Calculated properties

Compound, Functional, Remark, Result
Ni (001)/LiYF₄ (112), r2SCAN+rVV10, this method failed a lab check: a work of adhesion's change between two substrates, work of separation 0.70 J/m²; work of adhesion (at most twice the metal's surface energy) 0.70 J/m²; contact angle 139 degrees
P42/mnm FeGa3(101) on F-43m BP(110), r2SCAN+rVV10, -, work of separation 2.31 J/m²; shortest distance across 2.12 Å; interface dipole -1.00 eV
"Cr₃Si (100) (Pm3̄n) grown on Mg (101̄0) (P6₃/mmc), coincidence cell 2", r2SCAN+rVV10, -, work of separation 2.34 J/m²; shortest distance across 2.59 Å; contact potential 1.20 eV
Y₂C₃ (110) (I4̄3d) grown on BiSe₂ (100) (C2/m), r2SCAN+rVV10, this method failed a lab check: work of separation, work of separation 2.70 J/m²
"RuGa₂ (001) (Fddd) grown on InP (111)A (F4̄3m), coincidence cell 2", r2SCAN+rVV10, -, work of separation 1.96 J/m²; shortest distance across 2.25 Å; interface dipole -0.538 eV
SrBi₂O₄ (100) (C2/m) grown on CuGaS₂ (110) (I4̄2d), r2SCAN+rVV10, -, work of separation 0.443 J/m²; shortest distance across 1.89 Å; interface dipole -2.52 eV
Fm-3m Cu(111) on C2/m In2Ge2O7(010), r2SCAN+rVV10, this method failed a lab check: work of separation, work of separation 1.55 J/m²
WC (101̄0) (P6̄m2) grown on 4H SiC (101̄0), r2SCAN+rVV10, this method failed a lab check: work of separation, work of separation 3.41 J/m²